Task: estimate the DFT (r2SCAN) result for FeNiPt₂ (P4/mmm).
Answer: unit cell volume (Z = 1) 54.12 Å³

Q: What does r2SCAN+SOC give for Nb2CN (Pmma)?
A: The unit cell volume is 87.23 Å³ and the number of formula units Z is 2.

Task: estimate the DFT (PBEsol) result for MgCd₂Te₃ (I-4m2).
Answer: unit cell volume (Z = 2) 407.4 Å³

Task: estimate the DFT (r2SCAN) result for Mg3B2N4 (Ccce).
Answer: unit cell volume 517.7 Å³ and number of atoms in the cell 36

Task: estimate the r2SCAN+U result for Bi2MgCrO6 (P-1).
Answer: unit cell volume (Z = 1) 117.4 Å³ and volume per atom 11.74 Å³

Task: estimate the DFT (r2SCAN) result for Ag₄Au₄Te (I4/mmm).
Answer: unit cell volume 333.7 Å³, number of formula units Z 2 and volume per atom 18.54 Å³

Task: estimate the DFT (r2SCAN) result for Zn₂AlO₂N (Pca2₁).
Answer: unit cell volume (24 atoms) 271.0 Å³

Task: estimate the DFT (r2SCAN) result for K₂Ti(IO₃)₆ (R-3).
Answer: unit cell volume (hexagonal axes, Z = 3) 1256 Å³